Formula, Symmetry, Functional, Conventional cell volume (40 atoms) [Å³]
La₂Ni₅Sc₃, Cmcm, r²SCAN, 747.6